According to DFT-r2SCAN, Pd12CuAu3 (P4/mmm, no. 123) has a plasma frequency of 5.45 eV, a rms Fermi velocity of 4.20 ×10⁵ m/s, a resistivity times mean free path of 8.90 ×10⁻¹⁶ Ω m², a lowest plasma frequency of 5.19 eV, a highest plasma frequency of 5.58 eV and a resistivity times mean free path along best axis of 8.51 ×10⁻¹⁶ Ω m². At the DFT-r2SCAN level, NbPdSi (Pnma, no. 62) shows a plasma frequency of 2.77 eV, a rms Fermi velocity of 2.79 ×10⁵ m/s, a resistivity times mean free path of 19.2 ×10⁻¹⁶ Ω m², a lowest plasma frequency of 2.61 eV, a highest plasma frequency of 2.93 eV and a resistivity times mean free path along best axis of 17.3 ×10⁻¹⁶ Ω m². According to DFT-r2SCAN, Cu2GeF6 (P42/mnm) has a plasma frequency of 0.49 eV, a rms Fermi velocity of 1.45 ×10⁵ m/s, a resistivity times mean free path of 484 ×10⁻¹⁶ Ω m², a lowest plasma frequency of 0.48 eV, a highest plasma frequency of 0.49 eV and a resistivity times mean free path along best axis of 480 ×10⁻¹⁶ Ω m². At the DFT-r2SCAN level, BaAu4Si (Cmcm, no. 63) shows a plasma frequency of 3.52 eV, a rms Fermi velocity of 5.92 ×10⁵ m/s, a resistivity times mean free path of 25.7 ×10⁻¹⁶ Ω m², a lowest plasma frequency of 3.13 eV, a highest plasma frequency of 3.98 eV and a resistivity times mean free path along best axis of 20.7 ×10⁻¹⁶ Ω m². At the DFT-r2SCAN level, MnCo2 (I4/mmm, no. 139) shows a plasma frequency of 5.35 eV, a rms Fermi velocity of 6.20 ×10⁵ m/s, a resistivity times mean free path of 12.9 ×10⁻¹⁶ Ω m², a lowest plasma frequency of 5.16 eV, a highest plasma frequency of 5.72 eV and a resistivity times mean free path along best axis of 12.4 ×10⁻¹⁶ Ω m². According to DFT-r2SCAN, Sc2Pt5Zn (Pbam, no. 55) has a plasma frequency of 2.19 eV, a rms Fermi velocity of 5.81 ×10⁵ m/s, a resistivity times mean free path of 62.0 ×10⁻¹⁶ Ω m², a lowest plasma frequency of 2.03 eV, a highest plasma frequency of 2.31 eV and a resistivity times mean free path along best axis of 56.4 ×10⁻¹⁶ Ω m². At the DFT-r2SCAN level, Zr3Ir2 (P-3m1) shows a plasma frequency of 4.38 eV, a rms Fermi velocity of 5.13 ×10⁵ m/s, a resistivity times mean free path of 14.0 ×10⁻¹⁶ Ω m², a lowest plasma frequency of 4.11 eV, a highest plasma frequency of 4.89 eV and a resistivity times mean free path along best axis of 11.3 ×10⁻¹⁶ Ω m². At the DFT-r2SCAN level, Sr2Ag2Au (C2/m, no. 12) shows a plasma frequency of 3.42 eV, a rms Fermi velocity of 5.30 ×10⁵ m/s, a resistivity times mean free path of 24.6 ×10⁻¹⁶ Ω m², a lowest plasma frequency of 3.04 eV, a highest plasma frequency of 3.78 eV and a resistivity times mean free path along best axis of 22.0 ×10⁻¹⁶ Ω m². According to r2SCAN+U+rVV10, Co(O2)F4 (P-1) has a plasma frequency of 1.30 eV, a rms Fermi velocity of 2.11 ×10⁵ m/s, a resistivity times mean free path of 67.8 ×10⁻¹⁶ Ω m², a lowest plasma frequency of 0.25 eV, a highest plasma frequency of 2.16 eV and a resistivity times mean free path along best axis of 24.7 ×10⁻¹⁶ Ω m². At the DFT-r2SCAN level, Mg5Ag4Au (P4/mmm) shows a plasma frequency of 7.95 eV, a rms Fermi velocity of 12.7 ×10⁵ m/s, a resistivity times mean free path of 10.2 ×10⁻¹⁶ Ω m², a lowest plasma frequency of 7.85 eV, a highest plasma frequency of 8.01 eV and a resistivity times mean free path along best axis of 9.83 ×10⁻¹⁶ Ω m². At the DFT-r2SCAN level, CoNi2Pt (I-4m2) shows a plasma frequency of 5.78 eV, a rms Fermi velocity of 3.88 ×10⁵ m/s, a resistivity times mean free path of 7.76 ×10⁻¹⁶ Ω m², a lowest plasma frequency of 5.68 eV, a highest plasma frequency of 5.82 eV and a resistivity times mean free path along best axis of 7.53 ×10⁻¹⁶ Ω m². At the DFT-r2SCAN level, MgZn3 (R-3m, no. 166) shows a plasma frequency of 6.00 eV, a rms Fermi velocity of 9.35 ×10⁵ m/s, a resistivity times mean free path of 14.1 ×10⁻¹⁶ Ω m², a lowest plasma frequency of 5.87 eV, a highest plasma frequency of 6.24 eV and a resistivity times mean free path along best axis of 13.5 ×10⁻¹⁶ Ω m². According to r2SCAN+rVV10, CaLa2InO (P4/mmm, no. 123) has a plasma frequency of 2.96 eV, a rms Fermi velocity of 4.18 ×10⁵ m/s, a resistivity times mean free path of 25.1 ×10⁻¹⁶ Ω m², a lowest plasma frequency of 2.41 eV, a highest plasma frequency of 3.19 eV and a resistivity times mean free path along best axis of 22.1 ×10⁻¹⁶ Ω m². According to DFT-r2SCAN, BaMg4Au (Pmma, no. 51) has a plasma frequency of 3.74 eV, a rms Fermi velocity of 4.83 ×10⁵ m/s, a resistivity times mean free path of 19.3 ×10⁻¹⁶ Ω m², a lowest plasma frequency of 2.33 eV, a highest plasma frequency of 4.66 eV and a resistivity times mean free path along best axis of 13.1 ×10⁻¹⁶ Ω m². At the DFT-r2SCAN level, PdCuSn (I4mm, no. 107) shows a plasma frequency of 7.16 eV, a rms Fermi velocity of 10.6 ×10⁵ m/s, a resistivity times mean free path of 10.3 ×10⁻¹⁶ Ω m², a lowest plasma frequency of 7.06 eV, a highest plasma frequency of 7.21 eV and a resistivity times mean free path along best axis of 10.2 ×10⁻¹⁶ Ω m². According to DFT-r2SCAN, Ta2NiSi2 (C2/m, no. 12) has a plasma frequency of 2.23 eV, a rms Fermi velocity of 4.62 ×10⁵ m/s, a resistivity times mean free path of 47.0 ×10⁻¹⁶ Ω m², a lowest plasma frequency of 2.09 eV, a highest plasma frequency of 2.41 eV and a resistivity times mean free path along best axis of 42.7 ×10⁻¹⁶ Ω m². At the r2SCAN+rVV10 level, TaSe3 (P21/m, no. 11) shows a plasma frequency of 4.86 eV, a rms Fermi velocity of 9.09 ×10⁵ m/s, a resistivity times mean free path of 21.1 ×10⁻¹⁶ Ω m², a lowest plasma frequency of 1.18 eV, a highest plasma frequency of 7.67 eV and a resistivity times mean free path along best axis of 10.1 ×10⁻¹⁶ Ω m². At the DFT-r2SCAN level, Ag5ZnIn (P4/mmm, no. 123) shows a plasma frequency of 8.22 eV, a rms Fermi velocity of 11.9 ×10⁵ m/s, a resistivity times mean free path of 9.13 ×10⁻¹⁶ Ω m², a lowest plasma frequency of 7.64 eV, a highest plasma frequency of 8.49 eV and a resistivity times mean free path along best axis of 8.46 ×10⁻¹⁶ Ω m². According to DFT-r2SCAN, VCr2B6 (P6/mmm) has a plasma frequency of 3.62 eV, a rms Fermi velocity of 3.91 ×10⁵ m/s, a resistivity times mean free path of 15.7 ×10⁻¹⁶ Ω m², a lowest plasma frequency of 2.86 eV, a highest plasma frequency of 4.78 eV and a resistivity times mean free path along best axis of 8.62 ×10⁻¹⁶ Ω m². At the DFT-r2SCAN level, La2FeCo3Si4 (P-4m2) shows a plasma frequency of 2.12 eV, a rms Fermi velocity of 2.25 ×10⁵ m/s, a resistivity times mean free path of 27.7 ×10⁻¹⁶ Ω m², a lowest plasma frequency of 2.03 eV, a highest plasma frequency of 2.29 eV and a resistivity times mean free path along best axis of 25.8 ×10⁻¹⁶ Ω m². According to DFT-r2SCAN, IrSnBi (F-43m, no. 216) has a plasma frequency of 5.31 eV, a rms Fermi velocity of 6.47 ×10⁵ m/s and a resistivity times mean free path of 12.5 ×10⁻¹⁶ Ω m². At the DFT-r2SCAN level, La14Ru3Pt6 (P3m1, no. 156) shows a plasma frequency of 1.55 eV, a rms Fermi velocity of 1.74 ×10⁵ m/s, a resistivity times mean free path of 38.4 ×10⁻¹⁶ Ω m², a lowest plasma frequency of 1.49 eV, a highest plasma frequency of 1.65 eV and a resistivity times mean free path along best axis of 34.3 ×10⁻¹⁶ Ω m². According to DFT-r2SCAN, ScPt2In2 (Pmmn, no. 59) has a plasma frequency of 4.92 eV, a rms Fermi velocity of 6.27 ×10⁵ m/s, a resistivity times mean free path of 13.5 ×10⁻¹⁶ Ω m², a lowest plasma frequency of 3.33 eV, a highest plasma frequency of 5.65 eV and a resistivity times mean free path along best axis of 10.7 ×10⁻¹⁶ Ω m². According to DFT-r2SCAN, BaMg6Au4 (P-6m2, no. 187) has a plasma frequency of 3.96 eV, a rms Fermi velocity of 5.00 ×10⁵ m/s, a resistivity times mean free path of 17.8 ×10⁻¹⁶ Ω m², a lowest plasma frequency of 2.88 eV, a highest plasma frequency of 5.52 eV and a resistivity times mean free path along best axis of 10.0 ×10⁻¹⁶ Ω m².